First-principles data

r2SCAN+rVV10 run on C8H6N2O4 (C2221) finished: electron effective mass along the a axis = 3.6 m₀, me*[010] = 35 m₀
r²SCAN run on RhSnSbO6 (P4_2nm) finished: electron effective mass in the ab plane = 0.43 m₀, electron m* (∥ c) = 0.54 m₀
r2SCAN+rVV10 run on MgSe (Pmmn) finished: me*[010] = 0.23 m₀, electron effective mass along the a axis = 0.24 m₀, electron m* (∥ c) = 0.26 m₀
r2SCAN+rVV10 run on TlCuRhBr6 (C2) finished: effective mass mn* for electrons 19° away from [101] = 5.2 m₀, me* (23° from [100]) = 11 m₀, me*[010] = 16 m₀
r²SCAN run on AgVSe2 (Pbcm) finished: electron m* (∥ c) = 0.51 m₀, me*[010] = 1.3 m₀, electron effective mass along the a axis = 3.3 m₀
r²SCAN run on Pm2NpN4 (Pbam) finished: electron m* (∥ c) = 0.87 m₀, electron effective mass along the a axis = 0.91 m₀, me*[010] = 7.8 m₀
r2SCAN+rVV10 run on RbBiTeSe (R3m) finished: electron effective mass in the ab plane = 0.14 m₀, electron m* (∥ c) = 1.1 m₀
r2SCAN+rVV10 run on Ca5GeBr12 (C2/m) finished: me*[010] = 1.7 m₀, electron effective mass along the a axis = 1.7 m₀, effective electron mass along c* = 13 m₀
r²SCAN run on Rb2KPuO5 (Immm) finished: electron effective mass along the a axis = 2.0 m₀, me*[010] = 20 m₀
r2SCAN+rVV10 run on SrGeSe2 (C2/c) finished: me* (7° from [100]) = 0.25 m₀, me*[010] = 0.28 m₀, electron effective mass at 7° from the normal to the ab plane = 3.0 m₀
r2SCAN+U run on BiFe2GaO6 (C2/c) finished: effective mass mn* for electrons 8° away from [101] = 1.4 m₀, me*[010] = 2.4 m₀, effective mass mn* for electrons 16° away from [10−1] = 2.9 m₀
r2SCAN+U run on Li3Ni3MnO8 (P-1) finished: electron effective mass me* (6° off the b-axis) = 2.1 m₀, electron effective mass at 20° from the normal to the ab plane = 14 m₀, electron effective mass at 15° from the normal to the bc plane = 24 m₀
r2SCAN+rVV10 run on K3AgSe2 (R-3c) finished: electron effective mass in the ab plane = 0.54 m₀, electron m* (∥ c) = 0.23 m₀
r2SCAN+U run on CaMn2(PO4)2 (C2/c) finished: me*[010] = 0.53 m₀, electron effective mass at 7° from the c axis = 0.62 m₀, electron effective mass at 7° from the normal to the bc plane = 0.68 m₀
r2SCAN+rVV10 run on BiN2F3 (P2_1/m) finished: me* (⊥ bc) = 1.3 m₀, electron m* (∥ c) = 1.8 m₀, me*[010] = 3.4 m₀
r2SCAN+U run on Rb2NiPd3F12 (C2) finished: electron effective mass at 21° from the normal to the ab plane = 3.5 m₀, conduction-band effective mass along the [10−1] axis = 40 m₀